{"formula": "nickel platinum silicide (Ni3PtSi4)", "sg": "P21/m, no. 11", "xc": "r²SCAN with the coupling to phonons", "linear specific heat coefficient at the r2SCAN level [mJ/(mol K²)]": 6.59}
{"formula": "Ra-Hg-Sn-Bi compound Ra8Hg4Sn3Bi", "sg": "P4/mmm, no. 123", "xc": "r²SCAN with the coupling to phonons", "linear specific heat coefficient at the r2SCAN level [mJ/(mol K²)]": 30.15}
{"formula": "La-Ni-Zn compound La2NiZn", "sg": "P21/m, no. 11", "xc": "r²SCAN with the coupling to phonons", "linear specific heat coefficient at the r2SCAN level [mJ/(mol K²)]": 10.89}
{"formula": "lanthanum rhodium silicide (LaRh2Si2)", "sg": "I4/mmm, no. 139", "xc": "r²SCAN with the coupling to phonons", "linear specific heat coefficient at the r2SCAN level [mJ/(mol K²)]": 8.73}